Calculated properties

At the r2SCAN level, rhombohedral Ga4Ir2NiCa in R-3m, No. 166 shows a DOS at the Fermi level (SOC included) of 0.54 per eV per atom. According to r2SCAN, orthorhombic Zn2PtLaGe in Imm2, No. 44 has a DOS at the Fermi level (SOC included) of 0.47 per eV per atom. According to r2SCAN, ZnHf3N2 in P63/mmc has a DOS at the Fermi level (SOC included) of 0.53 per eV per atom and a cohesive energy Ec including the spin-orbit interaction of 6.14 eV/atom. According to r2SCAN, tetragonal SnInZn2Sr in I4mm, No. 107 has a DOS at the Fermi level (SOC included) of 0.22 per eV per atom. According to r2SCAN, tetragonal InZr2Sb3 in P-4m2, No. 115 has a DOS at the Fermi level (SOC included) of 0.35 per eV per atom. At the r2SCAN level, monoclinic AlZn3Ir2Ca2 in Cm, No. 8 shows a DOS at the Fermi level (SOC included) of 0.46 per eV per atom and a cohesive energy Ec including the spin-orbit interaction of 3.59 eV/atom. According to r2SCAN, monoclinic Sn5Ba4Ge2 in P2/m, No. 10 has a DOS at the Fermi level (SOC included) of 0.51 per eV per atom. According to r2SCAN, tetragonal Sn4AgRh3Ba2 in P-4m2, No. 115 has a DOS at the Fermi level (SOC included) of 0.65 per eV per atom.